Simulation summary

r2SCAN+rVV10 predicts that a-AlZnSiOx (Al:Zn:Si = 57:37:6) (remark: a learned potential made the glass) has a density of 3.846 g/cm³, a Young's modulus of 122.170 GPa, a mean coordination of the cations of 4.348, a mean bond length of 1.858 Å and a formation energy of -2.667 eV/atom.
r2SCAN meta-GGA predicts that FeCoSi in F-43m has a volume of 12.8 Å³/atom.
r2SCAN+rVV10 predicts that Cs2CdGeS4 in Fddd has an energy above hull of 43 meV/atom, a cohesive energy of 3.43 eV/atom and a density of 3.78 g/cm³.
r2SCAN+U+rVV10 gives Ag2CuCoO4 in P2/m a density of 7.49 g/cm³ and an energy above competing phases of 11 meV/atom.
r2SCAN meta-GGA predicts that Mg2HgSe3 in Cmc21 has a shear modulus of 16 GPa and a Young's modulus of 43 GPa.
r2SCAN+rVV10 predicts that PuBr2 in P-3m1 has a volume of 30.4 Å³/atom.
r2SCAN shifted to the HSE06 gap gives RbGdW2O8 in C2/c an onset of direct absorption at 1 per μm of 5.31 eV, a theoretical onset above band gap of 0.11 eV, an onset of direct absorption at 10 per μm of 5.44 eV, a direct absorption at 589 nm of 0.00 per μm and an efficiency of an ideal solar cell 0.5 μm thick by direct absorption of 0.0 %.
r2SCAN+rVV10 predicts that C16H12MnN2O4 in P-1 has a shear modulus of 11.3 GPa, a Young's modulus of 30.0 GPa, a Poisson ratio of 0.32, a density of 1.78 g/cm³, a hydrostatic bulk modulus of 20.1 GPa and a universal anisotropy index of 7.4.
PET-OMAD-S (machine-learned potential) gives MgBePb2P4 in I-4 a lowest optical phonon at the zone centre (negative if imaginary) of 62.30 cm⁻¹.
MACE-MPA-0 (machine-learned potential) gives GaAl4PAs4 in R3m a lowest optical phonon at the zone centre (negative if imaginary) of 49.78 cm⁻¹.
r2SCAN meta-GGA gives a N–vacancy defect pair (N_O–V_Al) in sapphire (Al2O3) (remark: N_O–v_Al can rearrange into a lower defect) a metastable transition level above valence band (-1/-2) of 2.13 eV and a metastable transition level above valence band (-2/-3) of 2.18 eV.
r2SCAN+U+rVV10 gives CsFe12Si16O48 in C2 a magnetic moment of 0.01 μB/atom.
PET-MAD-S 1.6+D3(BJ) (machine-learned potential) predicts that In2AsBi in I-42d has a bulk modulus of 47 GPa.
r2SCAN meta-GGA gives sinhalite (MgAlBO4) a formation energy of -3.03 eV/atom.
r2SCAN+rVV10 with HSE06 band edges gives a monoclinic As2Te3 (001)/trigonal Ag2BaS2 (0001) junction a valence offset (film less substrate) of 0.548 eV and a conduction offset (film less substrate) of -0.773 eV.
HSE06 hybrid DFT predicts that a randomly mixed alloy of BaMo0.7Sn0.3(PO4)2 in P-1 has a theoretical band gap of 2.10 eV.
r2SCAN meta-GGA gives NaCrSe2 in R-3m (600 K) a frequency below which heat is carried in 100 nm grains (50%) of 91 cm-1 and a frequency below which heat is carried in 100 nm grains (90%) of 156 cm-1.
r2SCAN meta-GGA gives Mg3RhZn8 in R3m a volume of 15.0 Å³/atom.
r2SCAN meta-GGA predicts that NiP2 in Pnnm has a plasma frequency of 2.62 eV, a rms Fermi velocity of 4.29 ×10⁵ m/s, a resistivity times mean free path of 35.7 ×10⁻¹⁶ Ω m², a lowest plasma frequency of 2.36 eV, a highest plasma frequency of 2.83 eV and a resistivity times mean free path along best axis of 33.4 ×10⁻¹⁶ Ω m².
DFT (PBEsol) predicts that CaRu4B4 in P42/n has a formation energy of -0.37 eV/atom.
r2SCAN meta-GGA gives Sr2Fe2Si2C in C2/m an elastic constant (C11) of 142 GPa, an elastic constant (C12) of 4.4 GPa, an elastic constant (C13) of 20.3 GPa, an elastic constant (C22) of 136 GPa, an elastic constant (C23) of 35.6 GPa and an elastic constant (C33) of 92.6 GPa.
r2SCAN meta-GGA gives Cs3Hg2F7 in I4/mmm a hole mass (in the ab plane) of 0.98 m_e.
r2SCAN+rVV10 with HSE06 band edges predicts that Rh on the Ge site (Rh_Ge) in rhombohedral GeTe (remark: further charges may be stable) has a zero phonon line (electron capture at charge 0) of 0.39 eV, a relaxation energy (electron capture at charge 0) of 0.09 eV, an emission peak if radiative (electron capture at charge 0) of 0.30 eV and an emission width at 300 K (electron capture at charge 0) of 0.16 eV.
r2SCAN meta-GGA predicts that Ni2Pt2Zn3 in C2/m has a plasma frequency of 5.07 eV, a rms Fermi velocity of 4.90 ×10⁵ m/s, a resistivity times mean free path of 10.7 ×10⁻¹⁶ Ω m², a lowest plasma frequency of 4.65 eV, a highest plasma frequency of 5.63 eV and a resistivity times mean free path along best axis of 9.39 ×10⁻¹⁶ Ω m².